DFT results

AgMgGe2O6 [C2/c] / r²SCAN / mean Bader charge (Ag) 1.07 e / mean Bader charge (Mg) 1.78 e / mean Bader charge (Ge) 2.45 e / mean Bader charge (O) -1.29 e
In2Al [C2/c] / r²SCAN / mean Bader charge (In) -0.07 e / mean Bader charge (Al) 0.14 e
Ba2MgAu3Al4 [P-4m2, #115] / r²SCAN / mean Bader charge (Ba) 1.22 e / mean Bader charge (Mg) 1.37 e / mean Bader charge (Au) -2.32 e / mean Bader charge (Al) 0.79 e
Ta3W2Mo [P4/mmm, #123] / r²SCAN / mean Bader charge (Ta) 0.65 e / mean Bader charge (W) -0.71 e / mean Bader charge (Mo) -0.53 e
InSnVBr6 [P312, #149] / r²SCAN+U+rVV10 / mean Bader charge (In) 0.81 e / mean Bader charge (Sn) 1.35 e / mean Bader charge (V) 1.43 e / mean Bader charge (Br) -0.60 e
Y2InSn [P4/mmm, #123] / r²SCAN / mean Bader charge (Y) 1.34 e / mean Bader charge (In) -1.15 e / mean Bader charge (Sn) -1.53 e
C12H21NO2 [P-1, #2] / r²SCAN+rVV10 / mean Bader charge (C) 0.15 e / mean Bader charge (H) 0.04 e / mean Bader charge (O) -0.97 e / mean Bader charge (N) -0.65 e
Ca2CrTaO6 [I4/m, #87] / r²SCAN+U / mean Bader charge (Ca) 1.62 e / mean Bader charge (Cr) 1.91 e / mean Bader charge (Ta) 2.97 e / mean Bader charge (O) -1.35 e
SrIr6SiAs3 [P-6m2, #187] / r²SCAN / mean Bader charge (Sr) 1.37 e / mean Bader charge (Ir) -0.49 e / mean Bader charge (Si) 1.50 e / mean Bader charge (As) 0.02 e
Sr12RhPd6 [R-3, #148] / r²SCAN / mean Bader charge (Sr) 1.20 e / mean Bader charge (Rh) -2.38 e / mean Bader charge (Pd) -2.01 e
Ba6Si2Bi [Immm, #71] / r²SCAN / mean Bader charge (Ba) 0.92 e / mean Bader charge (Si) -1.63 e / mean Bader charge (Bi) -1.93 e
K4ZnO3 [P-1] / r²SCAN / mean Bader charge (K) 0.80 e / mean Bader charge (Zn) 1.02 e / mean Bader charge (O) -1.40 e
Sr2LaRuO6 [C2/m, #12] / r²SCAN / mean Bader charge (Sr) 1.62 e / mean Bader charge (La) 2.07 e / mean Bader charge (Ru) 2.15 e / mean Bader charge (O) -1.24 e
CaIn6Ga2 [C2/m] / r²SCAN / mean Bader charge (Ca) 1.32 e / mean Bader charge (In) -0.07 e / mean Bader charge (Ga) -0.44 e
Hf2MoB2 [Immm, #71] / r²SCAN / mean Bader charge (Hf) 1.45 e / mean Bader charge (Mo) -0.33 e / mean Bader charge (B) -1.29 e
Ba2(Se2O5)(SeO3) [P-1, #2] / r²SCAN / mean Bader charge (Ba) 1.69 e / mean Bader charge (Se) 2.02 e / mean Bader charge (O) -1.18 e
Ni3Cu [Imm2] / r²SCAN / mean Bader charge (Ni) -0.02 e / mean Bader charge (Cu) 0.05 e
PbFeBr5 [C2/c, #15] / r²SCAN+U+rVV10 / mean Bader charge (Pb) 1.23 e / mean Bader charge (Fe) 1.43 e / mean Bader charge (Br) -0.53 e
Ba2Sn3 [Cmce, #64] / r²SCAN / mean Bader charge (Ba) 1.18 e / mean Bader charge (Sn) -0.79 e
PdPt5Bi [P4/mmm] / r²SCAN / mean Bader charge (Pd) 0.19 e / mean Bader charge (Pt) -0.22 e / mean Bader charge (Bi) 0.91 e
Ti2V2Mo [C2/m, #12] / r²SCAN / mean Bader charge (Ti) 0.82 e / mean Bader charge (V) -0.14 e / mean Bader charge (Mo) -1.37 e
5H-CaAlSi / r²SCAN / mean Bader charge (Ca) 1.36 e / mean Bader charge (Al) 1.18 e / mean Bader charge (Si) -2.54 e
BaCoOsO6 [P312] / r²SCAN+U / mean Bader charge (Ba) 1.71 e / mean Bader charge (Co) 1.56 e / mean Bader charge (Os) 2.71 e / mean Bader charge (O) -1.00 e
MgRh6Bi4 [P-6m2, #187] / r²SCAN / mean Bader charge (Mg) 1.54 e / mean Bader charge (Rh) -0.44 e / mean Bader charge (Bi) 0.28 e
Sc2CoRh [Fm-3m, #225] / r²SCAN / mean Bader charge (Sc) 1.50 e / mean Bader charge (Co) -1.06 e / mean Bader charge (Rh) -1.95 e
TlUV2O8 [P-3m1] / r²SCAN+U / mean Bader charge (Tl) 0.88 e / mean Bader charge (U) 2.97 e / mean Bader charge (V) 2.29 e / mean Bader charge (O) -1.05 e
Ag6I5Cl [P3m1, #156] / r²SCAN+rVV10 / mean Bader charge (Ag) 0.35 e / mean Bader charge (I) -0.30 e / mean Bader charge (Cl) -0.58 e
YHfIr [Pnma, #62] / r²SCAN / mean Bader charge (Y) 1.60 e / mean Bader charge (Hf) 1.33 e / mean Bader charge (Ir) -2.93 e
La8Ga2Bi [C2/m, #12] / r²SCAN / mean Bader charge (La) 0.61 e / mean Bader charge (Ga) -1.63 e / mean Bader charge (Bi) -1.59 e
La2NiPt3Al4 [P-4m2, #115] / r²SCAN / mean Bader charge (La) 1.60 e / mean Bader charge (Ni) -1.13 e / mean Bader charge (Pt) -2.97 e / mean Bader charge (Al) 1.71 e
CaLa2HfAs4 [P2/m, #10] / r²SCAN+rVV10 / mean Bader charge (Ca) 1.40 e / mean Bader charge (La) 1.63 e / mean Bader charge (Hf) 1.87 e / mean Bader charge (As) -1.63 e
HfTiAu2 [P4mm] / r²SCAN / mean Bader charge (Hf) 1.02 e / mean Bader charge (Ti) 1.07 e / mean Bader charge (Au) -1.05 e